With GGA-PBEsol, we obtain for the lithium thorium tin selenide Li2ThSnSe4 (space group P2/m) a volume of 24.0 Å^3/atom.
Calculations on the magnesium vanadium oxide Mg3VO4 (space group Cmmm) with r2SCAN+U yield a d_NN(Mg–O) of 2.08 Å and a d_NN(V–O) of 2.15 Å.
With r²SCAN, we obtain for Zn3BeS4 (space group I-42m) (at 600 K) a frequency below which phonons contribute 50% of κ_L in 100 nm grains of 70 cm^-1 and a frequency below which phonons contribute 90% of κ_L in 100 nm grains of 121 cm^-1.
Calculations on CaRuRhSi2 (space group I-4m2) with r²SCAN yield an elastic constant C11 of 251 GPa, an elastic constant C12 of 102 GPa, an elastic constant C13 of 76.6 GPa, an elastic constant C33 of 173 GPa, an elastic constant C44 of 69.9 GPa and an elastic constant C66 of 123 GPa.